First-principles data

PBEsol predicts that hexagonal tantalum chromium phosphide TaCrP [P6̄2m] has a magnetic moment per formula unit of 0.18 μB.
r2SCAN predicts that T2-phase Ta₅GeB₂ has a magnetic moment per formula unit of 0.00 μB.
PBE+U gives Sr2Mn2O5 [Pbam] (remark: other calculations of this phase find no net moment) a magnetic moment per formula unit of 8.00 μB.
PBE gives trigonal intermetallic CoPtCu [P3m1] (remark: another spin order may be lower) a magnetic moment per formula unit of 1.96 μB.
HSE06 gives W10O3N15 [P3m1] a magnetic moment per formula unit of 0.00 μB.
r2SCAN gives tetragonal intermetallic Na₅TlGa₄ [I4₁/a] a magnetic moment per formula unit of 0.00 μB.
r2SCAN predicts that rhombohedral barium molybdenum chloride BaMoCl₆ [R3̄] has a magnetic moment per formula unit of 2.0 μB.
r2SCAN predicts that monoclinic Cs₂AgIn₂GaTe₆ [C2/c] has a magnetic moment per formula unit of 0.00 μB.
r2SCAN+U predicts that hexagonal titanium tantalum oxide TiTaO₃ [P6̄2m] has a magnetic moment per formula unit of 0.00 μB.
LDA predicts that orthorhombic TaNbWVS₈ [Pmm2] (remark: doubtful) has a magnetic moment per formula unit of 0.00 μB.
PBEsol+SOC gives tetragonal gadolinium tin oxide GdSnO [P4/nmm] (remark: other calculations of this phase find no net moment) a magnetic moment per formula unit of 6.94 μB.
PBE gives cubic intermetallic MgEu [Pm3̄m] (remark: other calculations of this phase find no net moment) a magnetic moment per formula unit of 7.15 μB.
r2SCAN+U predicts that monoclinic magnesium nickel oxide MgNi₅O₆ [C2/m] (remark: the magnetic order is undecided) has a magnetic moment per formula unit of 2.00 μB.
r2SCAN predicts that orthorhombic rubidium strontium niobium oxide Rb₂SrNb₂O₇ [Fmm2] has a magnetic moment per formula unit of 0.00 μB.
PBE gives WMoCo6 [P-6m2] (remark: other calculations of this phase find no net moment) a magnetic moment per formula unit of 1.85 μB.
r2SCAN+rVV10 gives tetragonal strontium gallium niobium oxide Sr₂GaNbO₆ [I4/mmm] a magnetic moment per formula unit of 0.00 μB.
r2SCAN+D4 gives monoclinic HfTeSe₄ [P2/m] a magnetic moment per formula unit of 0.00 μB.
r2SCAN+rVV10 predicts that hexagonal thorium iridium silicide ThIr₃Si₂ [P6/mmm] has a magnetic moment per formula unit of 0.00 μB.
PBE gives trigonal zirconium chromium antimonide ZrCrSb₂ [P3̄m1] (remark: not the ground state) a magnetic moment per formula unit of 2.89 μB.
PBE predicts that orthorhombic intermetallic LiSrIn [Pnma] has a magnetic moment per formula unit of 0.00 μB.
r2SCAN predicts that Co5Mo7N12 [R-3] (remark: the magnetic order is undecided) has a magnetic moment per formula unit of 3.07 μB.
r2SCAN+rVV10 predicts that orthorhombic intermetallic YMn₂Sn₂ [Fmmm] (remark: another spin order may be lower) has a magnetic moment per formula unit of 7.78 μB.
r2SCAN+U predicts that BeCo3Al8O16 [P63mc] (remark: the magnetic order is undecided) has a magnetic moment per formula unit of 3.00 μB.
r2SCAN predicts that LaHf4N6 [Cmcm] has a magnetic moment per formula unit of 0.00 μB.